{"compound": "Ga₃AlN₄", "space_group": "Cm", "method": "r2SCAN meta-GGA", "remark": "signs depend on the cell's orientation", "Pockels coefficient (r53) [pm/V]": 0.21, "Pockels coefficient (r23) [pm/V]": -0.09, "Pockels coefficient (r42) [pm/V]": 0.05, "Pockels coefficient (r31) [pm/V]": -0.01}
{"compound": "MgAl₂Te₄", "space_group": "I4̄2m", "method": "r2SCAN and r2SCAN+rVV10", "remark": "signs depend on the cell's orientation", "Pockels coefficient (r63) [pm/V]": 1.88, "Pockels coefficient (r41) [pm/V]": 1.66}
{"compound": "beta-NaFeO2-type lithium indium disulfide", "method": "r2SCAN meta-GGA", "remark": "signs depend on the cell's orientation", "Pockels coefficient (r33) [pm/V]": -1.78, "Pockels coefficient (r23) [pm/V]": 1.14, "Pockels coefficient (r51) [pm/V]": 1.03, "Pockels coefficient (r13) [pm/V]": 0.85, "Pockels coefficient (r42) [pm/V]": 0.81}
{"compound": "MoO₂Cl₂·H₂O", "space_group": "Pmn2₁", "method": "r2SCAN and r2SCAN+rVV10", "remark": "signs depend on the cell's orientation", "Pockels coefficient (r42) [pm/V]": 1.38, "Pockels coefficient (r33) [pm/V]": 1.27, "Pockels coefficient (r51) [pm/V]": 0.80, "Pockels coefficient (r13) [pm/V]": 0.74, "Pockels coefficient (r23) [pm/V]": -0.46}
{"compound": "ScAs3O9", "space_group": "Cc", "method": "r2SCAN meta-GGA", "remark": "signs depend on the cell's orientation", "Pockels coefficient (r51) [pm/V]": -0.41, "Pockels coefficient (r31) [pm/V]": -0.23, "Pockels coefficient (r53) [pm/V]": -0.22, "Pockels coefficient (r62) [pm/V]": -0.22}
{"compound": "anhydrous beryllium sulfate (BeSO₄)", "space_group": "I4̄", "method": "r2SCAN meta-GGA", "remark": "signs depend on the cell's orientation", "Pockels coefficient (r63) [pm/V]": -0.56, "Pockels coefficient (r41) [pm/V]": -0.51, "Pockels coefficient (r13) [pm/V]": -0.34, "Pockels coefficient (r51) [pm/V]": -0.24}
{"compound": "SnGeO₄", "space_group": "I4₁md", "method": "r2SCAN meta-GGA", "remark": "signs depend on the cell's orientation", "Pockels coefficient (r33) [pm/V]": 0.21, "Pockels coefficient (r13) [pm/V]": 0.18, "Pockels coefficient (r51) [pm/V]": 0.03}
{"compound": "Sr₃GeO₅", "space_group": "P4̄3m", "method": "r2SCAN meta-GGA", "remark": "signs depend on the cell's orientation", "Pockels coefficient (r41) [pm/V]": -3.47}
{"compound": "wurtzite cuprous iodide", "space_group": "P6₃mc", "method": "r2SCAN and r2SCAN+rVV10", "remark": "signs depend on the cell's orientation", "Pockels coefficient (r33) [pm/V]": -1.24, "Pockels coefficient (r13) [pm/V]": 0.44, "Pockels coefficient (r51) [pm/V]": 0.38}
{"compound": "LuCuS2", "space_group": "P3m1", "method": "r2SCAN meta-GGA", "remark": "signs depend on the cell's orientation", "Pockels coefficient (r33) [pm/V]": 3.21, "Pockels coefficient (r22) [pm/V]": -1.36, "Pockels coefficient (r51) [pm/V]": 0.31, "Pockels coefficient (r13) [pm/V]": -0.13}